Crystal  Symmetry  Theory  Result
tetragonal Ag2ZnSnS4  #112  MACE-MPA-0 (machine-learned potential)  unit cell volume (16 atoms) 378.2 Å³
orthorhombic In2YAlN4  #42  DFT (LDA)  unit cell volume (32 atoms) 454.8 Å³
NiCrS2Cl  Pnma  DFT (r2SCAN)  unit cell volume 348.8 Å³; number of atoms in the cell 20
trigonal ScAl3N3  #156  DFT (r2SCAN)  conventional cell volume (Z = 2) 167.7 Å³